First-principles data

Q: What does LDA give for Rb3BiF6 (space group R3)?
A: The unit cell volume (hexagonal axes, Z = 3) is 602.2 Å³.

Task: estimate the PBEsol result for W3Nb (space group #223).
Answer: conventional cell volume (8 atoms) 131.4 Å³

Task: estimate the PBE result for CaFe4Sb12 skutterudite.
Answer: unit cell volume (34 atoms) 778.9 Å³

Q: What does PET-OMat-S (machine-learned potential) give for In2AlBAs4 (space group #38)?
A: The unit cell volume (Z = 2) is 378.6 Å³.

Q: What does r2SCAN give for TiIrO4 (space group #65)?
A: The unit cell volume is 127.2 Å³ and the number of formula units Z is 2.

Task: estimate the r2SCAN result for GaNb(PO4)2(SO4) (space group #9).
Answer: conventional cell volume 921.4 Å³, number of formula units Z 4 and volume per atom 13.55 Å³

Task: estimate the r2SCAN+SOC result for PtZn2Ga (space group P63/mmc).
Answer: unit cell volume (Z = 2) 124.6 Å³

Q: What does MACE-MPA-0 (machine-learned potential) give for MgRhCu2 (space group #139) (remark: doubtful: it relaxed to a cell whose proportions differ from the given one's by over 8%)?
A: The conventional cell volume is 110.5 Å³ and the number of atoms in the cell is 8.

Task: estimate the r2SCAN+D3(BJ) result for 2H-WSe2 (space group #194).
Answer: volume of the unit cell 123.2 Å³ and number of atoms in the cell 6

Q: What does r2SCAN give for BaPoO3 (space group P63mc)?
A: The unit-cell volume is 263.7 Å³ and the number of formula units Z is 2.

Task: estimate the HSE06 result for Sc4S3O3 (space group #5).
Answer: conventional cell volume 342.1 Å³, number of atoms in the cell 20 and volume per atom 17.11 Å³

Q: What does PBEsol give for TiPdNiGa (space group #216)?
A: The volume of the conventional unit cell is 216.9 Å³ and the number of formula units Z is 4.